DFT-r2SCAN gives Cd4S5SeZn2 (P1) a unit cell volume of 285.5 Å³ and a number of atoms in the cell of 12.
SevenNet-0 (machine-learned potential) gives CsCuF4 (P4/mmm) a cell volume of 98.61 Å³ and a number of atoms in the cell of 6.
DFT-r2SCAN predicts that C2Ta (P6/mmm) has a volume of the conventional unit cell (3 atoms) of 27.58 Å³.
DFT-PBEsol gives CoGe2Ni3 (P3m1) a volume of the unit cell (Z = 2) of 136.6 Å³.
DFT-r2SCAN gives Au2BLaZn2 (P4/mmm) a unit cell volume (Z = 1) of 108.9 Å³ and a volume per atom of 18.16 Å³.
SOGGA gives ordered Sn0.2Ge0.8Se (Immm) a volume of the unit cell (20 atoms) of 441.1 Å³.
DFT-r2SCAN gives Ba4Be4Ge19 (R3c) a volume of the unit cell (hexagonal axes) of 3532 Å³ and a number of atoms in the cell of 162.
MACE-MPA-0 (machine-learned potential) gives GaInLa3Pt3Sn (Pm) a cell volume V of 211.9 Å³ and a number of atoms in the cell of 9.